DFT-PBEsol gives a substitutional Cl impurity at the O site (Cl_O) (site 2 of 3) in Ruddlesden–Popper Ba3Zr2O7 (14.3% Cl doping) a calculated maximum bandgap in the neighbourhood of the Fermi energy of 2.822 eV and a calculated highest occupied to lowest unoccupied eigenvalue gap of 0.000 eV. DFT-r2SCAN predicts that MnPdAu (#65) has an atomic volume of 16 Å³/atom.